{"formula": "Au₅SbSn₄", "sg": "R-3m", "case": "antimony-121 Mössbauer spectra", "xc": "r²SCAN", "Sb Mössbauer isomer shift with respect to InSb [mm/s]": -2.02, "quadrupole coupling eQV_zz at the Sb site [mm/s]": -0.19}
{"formula": "TeAsI", "sg": "P3m1", "xc": "PET-MAD-S 1.6+D3(BJ) (machine-learned potential)", "Voigt–Reuss–Hill shear modulus [GPa]": 14.43, "modulus of elasticity (Hill average) [GPa]": 35.78, "second-order elastic constant C11 [GPa]": 58.65, "second-order elastic constant C12 [GPa]": 16.96, "second-order elastic constant C13 [GPa]": 9.43, "second-order elastic constant C33 [GPa]": 30.35}
{"formula": "Cs2Ti2S9", "sg": "R3", "xc": "r2SCAN+rVV10 shifted to the HSE06 gap", "calculated absorption onset relative to the band gap [eV]": 0.01, "direct optical absorption onset E_onset at 10 μm⁻¹ [eV]": 2.06, "η_max of an ideal 0.5 μm thick solar cell (direct transitions only) [%]": 22.0}
{"formula": "AuSb₂Si₄", "sg": "C2/m", "case": "(001) in-plane biaxial strain of +2%", "xc": "PET-OMAD-S (machine-learned potential)", "energy difference ΔE with respect to the unstrained lattice [meV per atom]": 6.809, "mean in-plane stress (negative in compression) [GPa]": 2.464}
{"formula": "CuScSe₂", "sg": "P2₁/c", "experiment": "CuScSe2 (trigonal, P-3): density 5.39 g/cm³ (X-ray)", "xc": "r²SCAN", "energy above hull (E_hull) [meV per atom]": 0.0, "cohesion energy [eV atom⁻¹]": 4.54, "calculated density [g/cm³]": 5.33}
{"formula": "LaNiPdSb2", "sg": "P4/nmm", "xc": "r²SCAN", "ε2^inter(3 eV)": 11, "ε2^inter(5 eV)": 9.3}
{"formula": "O₈PbSi₂Sn", "sg": "P2/m", "xc": "N12", "hole effective mass mh* harmonically averaged over directions [m₀]": 1.605}
{"formula": "CuPrSi", "sg": "P6₃/mmc", "xc": "r²SCAN", "ρλ figure of merit along the worst transport axis [×10⁻¹⁶ Ω m²]": 59.4}
{"formula": "a-HfO₂/GaP stack", "xc": "dielectric-dependent PBE0", "remark": "a learned potential made the glass; this method failed its lab check", "calculated band gap of the dielectric [eV]": 6.231}
{"formula": "Ga₃SSeTe", "case": "two-dimensional structure", "xc": "HISS+SOC", "remark": "doubtful", "electron affinity [eV]": 3.3}
{"formula": "PtTi₂", "sg": "I4/mmm", "xc": "BEEF-vdW", "θD^el [K]": 359.4}
{"formula": "amorphous silicon zirconium lanthanum oxynitride (Zr/(Si+Zr+La) = 0.19, La/(Si+Zr+La) = 0.15, N/(N+O) = 0.59)", "xc": "r2SCAN+rVV10", "remark": "a learned potential made the glass", "harmonic heat capacity at 500 K [J/g·K]": 0.645, "harmonic heat capacity at 600 K [J/g·K]": 0.681}
{"formula": "Fe₂PdPt", "sg": "P4/mmm", "case": "(001) in-plane biaxial strain of +1.6%", "xc": "EAM (force field)", "cell volume per atom [Å³/atom]": 13}
{"formula": "AlAsO₃", "sg": "R-3", "xc": "DD-r2SCANH with spin-orbit coupling", "minimum direct energy gap less the fundamental gap with the dielectric-dependent hybrid DD-r²SCANH [eV]": 0.67}
{"formula": "MnO₁₀P₂V₂", "sg": "P2₁/c", "xc": "r2SCAN+U", "splitting between the top valence band and the next same-spin band [eV]": 0.00}
{"formula": "Fe6NiPtB8", "sg": "C2", "xc": "PET-OMat-S (machine-learned potential)", "Voigt–Reuss–Hill shear modulus [GPa]": 119.2, "modulus of elasticity (Hill average) [GPa]": 308.1, "ω_max(Γ) of the simulation cell [cm⁻¹]": 732.8, "energy relative to the composition-weighted average of Fe₃NiB₄ and Fe₃PtB₄ in their Imm2 forms [meV per atom]": 5.660, "VRH Poisson's ratio": 0.292, "longitudinal sound velocity vl (polycrystalline) [km s⁻¹]": 6.965}